First-principles data

Q: What does PBEsol give for a Sn atom occupying a Zn lattice site (SnZn) in Y4Au3Zn intermetallic (space group P4/mmm) (1 in 4)?
A: The near-Fermi-level density of states (DOS, window half-width ≈ 0.4 eV) is 0.724 states/eV per atom.

Task: estimate the HSE06 result for the rubidium thallium palladium chloride RbTlPdCl4 (space group Pmmm).
Answer: calculated smallest direct gap 2.80 eV, calculated band gap with SOC 2.67 eV and calculated min. direct gap (incl. SOC) 2.79 eV